First-principles data

| compound | space group | system | theory | result |
|---|---|---|---|---|
| CoMn | Pm-3m, #221 | - | r2SCAN | volume per atom 11.5 A^3/atom |
| Ag4HfTe4 | I-42m, #121 | T = 300 K | r2SCAN+rVV10 | κph 0.80 W/m-K; lattice contribution to thermal conductivity in the isotopically pure limit 0.80 W/m-K; κ_lat (grain size 100 nm) 0.50 W/m-K; lattice thermal diffusivity 0.58 mm²/s; CV per unit volume 1.36 MJ/(m³ K); heat-capacity-weighted anharmonic linewidth-to-frequency ratio in percent 5.6 |